DFT results

trigonal HfLiSe₂ [P-3m1], (10-12) face by RPBE => hydrogen adsorption energy calculated with the RPBE functional 0.18 eV, sulfur adsorption energy calculated with the RPBE functional -0.85 eV, RPBE adsorption energy difference E_ads(H) − E_ads(S) 1.04 eV
Zr2AlN [P63/mmc], (10-10) surface by RPBE => hydrogen adsorption energy calculated with the RPBE functional -0.76 eV
orthorhombic Mn₂C [Pnnm], (011) face, slab: large by RPBE => hydrogen adsorption energy calculated with the RPBE functional -0.31 eV